Computed values

With AM05, we obtain for CeCoIn5 (P4/mmm) a unit-cell volume (Z = 1) of 153.6 Å³. Calculations on La3ScNi3Pt (Pmm2) with DFT-r2SCAN yield a conventional cell volume (8 atoms) of 175.8 Å³ and a volume per atom of 21.98 Å³. Calculations on Ga2Ge2O7 (C2/c) with DFT-r2SCAN yield a conventional cell volume of 529.3 Å³ and a number of atoms in the cell of 44. Calculations on LiPbBiF8 (I-4) with DFT-r2SCAN yield a volume of the unit cell of 299.0 Å³ and a number of formula units Z of 2. With r²SCAN+rVV10, we obtain for CaMnF6 (R-3m) a volume of the conventional unit cell (hexagonal axes, Z = 3) of 270.2 Å³. With r²SCAN+U, we obtain for MoF3 (molybdenum trifluoride) (Pm-3m) a unit-cell volume (4 atoms) of 69.44 Å³. With MACE-MPA-0 (machine-learned potential), we obtain for WMnCoGa (I4/mmm) a volume of the conventional unit cell of 204.1 Å³ and a number of formula units Z of 4. Calculations on IrAl3 (Pm-3m) with PET-MAD-S 1.6 (machine-learned potential) yield a conventional cell volume of 56.84 Å³ and a number of atoms in the cell of 4. Calculations on NaSrCaNF2 (P3m1) with DFT-r2SCAN yield a cell volume V of 93.66 Å³, a number of atoms in the cell of 6 and a volume per atom of 15.61 Å³. With DFT-r2SCAN, we obtain for HfSiO (P4/nmm) a unit cell volume of 87.90 Å³ and a number of formula units Z of 2. Calculations on In7NP3As3 (R3m) with GFN1-xTB (tight binding) yield a unit cell volume (hexagonal axes) of 1077 Å³, a number of formula units Z of 3 and a volume per atom of 25.65 Å³. With MACE-MPA-0 (machine-learned potential), we obtain for Ca2ZrTiO6 (Fm-3m) a unit cell volume (40 atoms) of 521.3 Å³. With DFT-r2SCAN, we obtain for VTaMoMn (P42/mmc) (remark: doubtful: a missing or small moment may come from starting with too little spin, or none) a cell volume (Z = 2) of 114.8 Å³. Calculations on Pd3Al (I4/mcm) with LDA+SOC yield a volume of the conventional unit cell (Z = 4) of 222.6 Å³. With DFT-r2SCAN, we obtain for LuIn7 (P4/mmm) a unit-cell volume (Z = 1) of 201.1 Å³ and a volume per atom of 25.14 Å³. With r²SCAN+rVV10, we obtain for PdNi2Al (P4/mmm) a conventional cell volume (4 atoms) of 48.38 Å³.